Simulation summary

| formula | symmetry | functional | mean Bader basin volume (V) [Å³] | mean Bader basin volume (H) [Å³] |
|---|---|---|---|---|
| VH2 | I4/mmm | r2SCAN | 9.7 | 5.1 |